Calculated properties

Ni5Zn4In in P4/mmm by DFT (r2SCAN) → ε1 at 633 nm -5.7, imaginary part of the dielectric constant at a wavelength of 633 nm 12
Hf8C4ON3 in R-3m by DFT (r2SCAN) → ε1 at 633 nm -6.9, imaginary part of the dielectric constant at a wavelength of 633 nm 5.5